DFT results

At the r2SCAN+rVV10 level, P63mc InN(11-20) on Pm-3m BaSnO3(100) shows a work of separation of 2.86 J/m2, a minimum atom–atom distance between film and substrate of 2.07 Å and a potential step due to the interface dipole of 1.08 eV.
According to r2SCAN+rVV10, GaP(110) with a LiF(100) overlayer, fit 2 has a work of separation of 0.152 J/m2, a minimum atom–atom distance between film and substrate of 2.27 Å and a potential step due to the interface dipole of -1.70 eV.
At the r2SCAN+rVV10 level, Si2CN4(100) with a Sr4P2O(001) overlayer shows a work of separation of 1.29 J/m2, a minimum atom–atom distance between film and substrate of 2.27 Å and a potential step due to the interface dipole of -1.63 eV.
At the r2SCAN+rVV10 level, W2B(001) with a Mo(110) overlayer shows a work of separation of 6.11 J/m2, a minimum atom–atom distance between film and substrate of 2.57 Å and a contact potential difference (CPD) of -0.41 eV.
According to r2SCAN+rVV10, Pnma GdScO3(100) on Fm-3m PbSe(110) has a work of separation of 0.786 J/m2, a minimum atom–atom distance between film and substrate of 2.38 Å and a potential step due to the interface dipole of -0.177 eV.
At the r2SCAN+rVV10 level, K3OI(110) with an Y2O3(110) overlayer shows a work of separation of 0.99 J/m2, a minimum atom–atom distance between film and substrate of 2.13 Å and a potential step due to the interface dipole of 2.93 eV.
At the r2SCAN+rVV10 level, BaZnOS(010) with a Ba2MgWO6(100) overlayer shows a work of separation of 0.70 J/m2, a minimum atom–atom distance between film and substrate of 2.53 Å and a potential step due to the interface dipole of -0.09 eV.
According to r2SCAN+rVV10, BaTe3(100) with a Ta(110) overlayer (remark: this method failed a lab check: work of separation) has a work of separation of 2.73 J/m2.